Compound  Space group  Method  Result
CaPb2SnCl8  P2/m  r2SCAN shifted to the HSE06 gap + SOC  n at 589 nm along the indicatrix axis 24° from the crystallographic c axis 2.07; index of refraction at 23° to the a-axis for a wavelength of 589 nm 2.09; b-axis refractive index at 589 nm 2.11
ordered Cd0.2Zn0.8Se0.8Te0.2  Imm2  DFT (PBEsol)  Debye temperature derived from elastic moduli 238.2 K
La(001) on BaO-ended BaZrO3(001) (cubic perovskite structure)  -  r2SCAN+rVV10 with HSE06 band edges  Schottky barrier Φ_n 0.33 eV
P-3m1 Ta2C(0001) on P-3m1 La2O3(0001)  -  r2SCAN+rVV10  shortest nearest-neighbour distance across the interface 2.20 Å; interfacial dipole 3.28 eV
Mn3Pd4Ge  I4/mmm  DFT (r2SCAN)  theoretical E_g 0.00 eV
Co6 Fe1 Pt1  C2/m  DFT (r2SCAN)  EFG V_zz (Fe) 1.03 ×10²¹ V/m²
Ga1 S1  R3m  r2SCAN+rVV10  298 K rms displacement ⟨u_c²⟩^(1/2) of gallium atoms 0.111 Å; rms displacement of Ga perpendicular to c at 298 K 0.094 Å; 298 K rms displacement ⟨u_c²⟩^(1/2) of sulfur atoms 0.113 Å; rms displacement of S perpendicular to c at 298 K 0.090 Å
Al1 Au1 Ga2 Ge2 Sc3  Amm2  PET-OMAD-S (machine-learned potential)  lowest q = 0 optical phonon frequency ν_opt (minus sign if imaginary) 69.14 1/cm